Calculated properties

When Sr<sub>2</sub>Ag<sub>3</sub>Au [Fmmm, No. 69] is calculated with r2SCAN, the energy above hull is 15 meV/atom, the cohesive energy is 3.02 eV/atom, the states at Fermi level is 0.34 per eV per atom, the unenhanced Sommerfeld coefficient is 4.80 mJ/(mol K²), the density is 7.33 g/cm³ and the formation energy with spin-orbit coupling is -0.414 eV/atom.